Calculated properties

Compound  Symmetry  Method  Result
Si3C2Ge  P3m1  rev-vdW-DF2  unit cell volume (12 atoms) 167.8 Å³; volume per atom 13.99 Å³
OsN2  Pnnm  r2SCAN  unit cell volume (Z = 2) 54.30 Å³
Ru3Ca2O8  C2/m, monoclinic  r2SCAN  unit-cell volume (26 atoms) 332.5 Å³
BaNi2As2O8  R-3, rhombohedral  r2SCAN+U  volume of the conventional unit cell (hexagonal axes, 39 atoms) 504.7 Å³; volume per atom 12.94 Å³
HfMgBr6  R-3, rhombohedral  r2SCAN+rVV10  unit cell volume (hexagonal axes) 672.0 Å³; number of atoms in the cell 24
Sc2Y4C3  C2/m, monoclinic  r2SCAN  unit cell volume 385.4 Å³; number of formula units Z 2
V8O7F2  R-3m  r2SCAN+U+rVV10  unit cell volume (hexagonal axes, 51 atoms) 525.8 Å³
Al  Cmcm, orthorhombic  WC  cell volume V (4 atoms) 69.71 Å³
YHfAl  P4/nmm  HSE06  conventional cell volume (6 atoms) 148.6 Å³; volume per atom 24.76 Å³
Ca3AlAs3  Pnma  r2SCAN  cell volume V 688.5 Å³; number of atoms in the cell 28
Y14N9S5  R-3m, rhombohedral  r2SCAN  unit-cell volume (hexagonal axes) 1415 Å³; number of formula units Z 3
BiLuO3  I4/mcm, tetragonal  MACE-MPA-0 (machine-learned potential)  cell volume V 313.3 Å³; number of formula units Z 4